{"formula": "copper molybdenum oxide Cu₃Mo₄O₁₂", "sg": "#148", "xc": "r2SCAN+U", "energy above the convex hull [meV per atom]": 4, "calculated density [g cm⁻³]": 6.08}
{"formula": "CsRb(N₃)₂", "sg": "#97", "xc": "r2SCAN meta-GGA", "energy above the convex hull [meV per atom]": 7, "atomisation energy per atom [eV per atom]": 3.95, "calculated density [g cm⁻³]": 3.08}